Q: What does r2SCAN meta-GGA give for MnPd9In2 (space group P4/mmm)?
A: The Mn 3d partial density of states at the Fermi level per eV per Mn atom is 0.20, the Pd 4d partial density of states at the Fermi level per eV per Pd atom is 0.68, the In 5s partial density of states at the Fermi level per eV per In atom is 0.15 and the In 5p partial density of states at the Fermi level per eV per In atom is 0.14.

Task: estimate the r2SCAN meta-GGA result for YAu2Zn (space group No. 166).
Answer: Y 4d partial density of states at the Fermi level per eV per Y atom 0.85, Au 5d partial density of states at the Fermi level per eV per Au atom 0.062 and Zn 3d partial density of states at the Fermi level per eV per Zn atom 0.007

Q: What does r2SCAN meta-GGA give for Y3Ni2Cu (space group P4/mmm)?
A: The Y 4d partial density of states at the Fermi level per eV per Y atom is 0.66, the Ni 3d partial density of states at the Fermi level per eV per Ni atom is 0.44 and the Cu 3d partial density of states at the Fermi level per eV per Cu atom is 0.11.

Task: estimate the r2SCAN+rVV10 result for La6P2N (space group No. 14).
Answer: La 5d partial density of states at the Fermi level per eV per La atom 0.83, La 4f partial density of states at the Fermi level per eV per La atom 0.080, P 3p partial density of states at the Fermi level per eV per P atom 0.097 and N 2p partial density of states at the Fermi level per eV per N atom 0.10

Task: estimate the r2SCAN meta-GGA result for Pd7SnSb2Te2 (space group I4/mmm).
Answer: Te 5p partial density of states at the Fermi level per eV per Te atom 0.57

Q: What does r2SCAN+rVV10 give for TaPtSe5 (space group No. 63)?
A: The Pt 5d partial density of states at the Fermi level per eV per Pt atom is 0.11, the Ta 5d partial density of states at the Fermi level per eV per Ta atom is 0.053 and the Se 4p partial density of states at the Fermi level per eV per Se atom is 0.23.

Task: estimate the r2SCAN meta-GGA result for BaNi2Sb2 (space group No. 139).
Answer: Ba 5d partial density of states at the Fermi level per eV per Ba atom 0.47, Ni 3d partial density of states at the Fermi level per eV per Ni atom 0.63, Sb 5s partial density of states at the Fermi level per eV per Sb atom 0.036 and Sb 5p partial density of states at the Fermi level per eV per Sb atom 0.38

Q: What does r2SCAN meta-GGA give for Rh3Si (space group No. 62)?
A: The Rh 4d partial density of states at the Fermi level per eV per Rh atom is 0.63 and the Si 3p partial density of states at the Fermi level per eV per Si atom is 0.070.

Q: What does r2SCAN meta-GGA give for Y6GeTe2S3 (space group No. 12)?
A: The Y 4d partial density of states at the Fermi level per eV per Y atom is 0.60, the Ge 4s partial density of states at the Fermi level per eV per Ge atom is 0.005, the Ge 4p partial density of states at the Fermi level per eV per Ge atom is 0.11, the Te 5s partial density of states at the Fermi level per eV per Te atom is 0.003, the Te 5p partial density of states at the Fermi level per eV per Te atom is 0.074 and the S 3p partial density of states at the Fermi level per eV per S atom is 0.047.

Task: estimate the r2SCAN+rVV10 result for MnPt3Te8 (space group No. 166).
Answer: Mn 3d partial density of states at the Fermi level per eV per Mn atom 0.25, Pt 5d partial density of states at the Fermi level per eV per Pt atom 0.13, Te 5s partial density of states at the Fermi level per eV per Te atom 0.007 and Te 5p partial density of states at the Fermi level per eV per Te atom 0.29

Task: estimate the r2SCAN meta-GGA result for Co4PtAl5 (space group No. 123).
Answer: Co 3d partial density of states at the Fermi level per eV per Co atom 0.34, Pt 5d partial density of states at the Fermi level per eV per Pt atom 0.25 and Al 3p partial density of states at the Fermi level per eV per Al atom 0.13

Task: estimate the r2SCAN meta-GGA result for YbPtIn2 (space group No. 63).
Answer: Yb 5d partial density of states at the Fermi level per eV per Yb atom 0.38, Yb 4f partial density of states at the Fermi level per eV per Yb atom 1.43, Pt 5d partial density of states at the Fermi level per eV per Pt atom 0.19, In 5s partial density of states at the Fermi level per eV per In atom 0.045 and In 5p partial density of states at the Fermi level per eV per In atom 0.40

Task: estimate the r2SCAN meta-GGA result for V2Co3Si (space group No. 194).
Answer: V 3d partial density of states at the Fermi level per eV per V atom 1.08, Co 3d partial density of states at the Fermi level per eV per Co atom 0.74 and Si 3p partial density of states at the Fermi level per eV per Si atom 0.19

Task: estimate the r2SCAN meta-GGA result for Mn4AuGaN2 (space group No. 187).
Answer: Mn 3d partial density of states at the Fermi level per eV per Mn atom 0.47, Au 5d partial density of states at the Fermi level per eV per Au atom 0.11, Ga 4s partial density of states at the Fermi level per eV per Ga atom 0.11, Ga 4p partial density of states at the Fermi level per eV per Ga atom 0.38 and N 2p partial density of states at the Fermi level per eV per N atom 0.23

Q: What does r2SCAN meta-GGA give for tetragonal perovskite SrNbO3 (space group No. 140)?
A: The Sr 4d partial density of states at the Fermi level per eV per Sr atom is 0.043, the Nb 4d partial density of states at the Fermi level per eV per Nb atom is 1.00 and the O 2p partial density of states at the Fermi level per eV per O atom is 0.056.

Q: What does r2SCAN meta-GGA give for MgTi2Co3 (space group P4/mmm)?
A: The Ti 3d partial density of states at the Fermi level per eV per Ti atom is 0.42 and the Co 3d partial density of states at the Fermi level per eV per Co atom is 0.30.

Task: estimate the r2SCAN meta-GGA result for La5Pb4 (space group No. 62).
Answer: La 5d partial density of states at the Fermi level per eV per La atom 0.46, La 4f partial density of states at the Fermi level per eV per La atom 0.036, Pb 6s partial density of states at the Fermi level per eV per Pb atom 0.010 and Pb 6p partial density of states at the Fermi level per eV per Pb atom 0.16

Task: estimate the r2SCAN+rVV10 result for Ta2PdSe7 (space group No. 12).
Answer: Pd 4d partial density of states at the Fermi level per eV per Pd atom 0.040, Ta 5d partial density of states at the Fermi level per eV per Ta atom 0.22 and Se 4p partial density of states at the Fermi level per eV per Se atom 0.063

Q: What does r2SCAN meta-GGA give for MgNi7B3 (space group No. 141)?
A: The Ni 3d partial density of states at the Fermi level per eV per Ni atom is 0.58 and the B 2p partial density of states at the Fermi level per eV per B atom is 0.30.

Q: What does r2SCAN meta-GGA give for BaCr2S3 (space group No. 63)?
A: The Ba 5d partial density of states at the Fermi level per eV per Ba atom is 0.030, the Cr 3d partial density of states at the Fermi level per eV per Cr atom is 0.43 and the S 3p partial density of states at the Fermi level per eV per S atom is 0.11.

Q: What does r2SCAN meta-GGA give for Y4Ge7 (space group No. 20)?
A: The Y 4d partial density of states at the Fermi level per eV per Y atom is 0.42, the Ge 4s partial density of states at the Fermi level per eV per Ge atom is 0.042 and the Ge 4p partial density of states at the Fermi level per eV per Ge atom is 0.15.

Task: estimate the r2SCAN meta-GGA result for BaZnGe (space group No. 194).
Answer: Ba 5d partial density of states at the Fermi level per eV per Ba atom 0.26, Zn 3d partial density of states at the Fermi level per eV per Zn atom 0.005, Ge 4s partial density of states at the Fermi level per eV per Ge atom 0.001 and Ge 4p partial density of states at the Fermi level per eV per Ge atom 0.17

Q: What does r2SCAN meta-GGA give for Sr2AgN (space group No. 63)?
A: The Sr 4d partial density of states at the Fermi level per eV per Sr atom is 0.075, the Ag 4d partial density of states at the Fermi level per eV per Ag atom is 0.005 and the N 2p partial density of states at the Fermi level per eV per N atom is 0.060.

Q: What does r2SCAN meta-GGA give for Y2RuPt3Ge4 (space group No. 115)?
A: The Y 4d partial density of states at the Fermi level per eV per Y atom is 0.53, the Ru 4d partial density of states at the Fermi level per eV per Ru atom is 0.46, the Pt 5d partial density of states at the Fermi level per eV per Pt atom is 0.17, the Ge 4s partial density of states at the Fermi level per eV per Ge atom is 0.062 and the Ge 4p partial density of states at the Fermi level per eV per Ge atom is 0.22.